{"formula": "Hf2TiNiRh2Al3", "sg": "Amm2, No. 38", "xc": "r2SCAN", "absorption cross section per unit volume of a small sphere in water from 400 to 700 nm [μm²/μm³]": 12, "absorption cross section per unit volume of a small sphere in water from 700 to 1350 nm [μm²/μm³]": 3.9}
{"formula": "SrMnOS", "sg": "Cmc21", "xc": "r2SCAN", "upper bound on the polarization switching barrier [meV/atom]": 139, "upper limit on the depth of the polar energy well [meV/atom]": 116, "upper limit of the intrinsic coercive field [MV/cm]": 44.0, "excess energy of the non-polar reference phase over the polar crystal [meV/atom]": 139}
{"formula": "V4SbS8", "sg": "F-43m", "xc": "r²SCAN with spin–orbit coupling", "orbital magnetic moment of vanadium with spins along the a axis [μ_B]": -0.023, "orbital magnetic moment of antimony with spins along the a axis [μ_B]": -0.003}
{"formula": "Ti2MnCu", "sg": "P4/mmm", "xc": "r2SCAN", "main component Vzz of the EFG tensor at Ti [×10²¹ V/m²]": 2.02, "Ti-site field-gradient asymmetry parameter": 0.04, "absolute value of eQV_zz/h at the titanium nucleus [MHz]": 12.1, "highest nuclear quadrupole resonance frequency of titanium [MHz]": 2.59, "main component Vzz of the EFG tensor at Mn [×10²¹ V/m²]": -1.17, "Mn-site field-gradient asymmetry parameter": 0.00}
{"formula": "monoclinic NdNbO4(010) with a rhombohedral Bi2Te3(0001) overlayer", "xc": "r²SCAN+rVV10 with HSE06 band edges", "remark": "4f levels left out", "valence band step from NdNbO4 to Bi2Te3 [eV]": 2.54, "conduction band step from NdNbO4 to Bi2Te3 [eV]": -2.38}
{"formula": "SrVMoO6", "sg": "P1", "xc": "r²SCAN+U shifted to the HSE06 gap", "calculated absorption onset relative to the band gap [eV]": 0.07, "photon energy at which the direct absorption coefficient reaches 10 μm⁻¹ [eV]": 4.85, "α_dir(589 nm) [per μm]": 0.00, "maximum theoretical PV efficiency for a 0.5-micrometer-thick absorber (direct absorption only) [%]": 9.4}
{"formula": "Cd2NiO3", "sg": "P-3m1, No. 164", "xc": "HSE06", "largest single-site spin moment (m_max) [μ_B]": 1.706}
{"formula": "Al3NbMo4", "sg": "P4/mmm, No. 123", "case": "-1.5% (100) biaxial strain", "xc": "PBEsol", "mean atomic volume [Å³/atom]": 15.1}